Calculated properties

formula, space group, functional, D_calc [g/cc], energy above the convex hull of competing phases [meV/atom], atomisation energy per atom [eV/atom], experiment
Al₂CaO₄, "P2₁, #4", r2SCAN+rVV10, 2.98, 36, 6.36, Al2CaO4 (P21/c): density = 2.981 g/cm³ (298 K)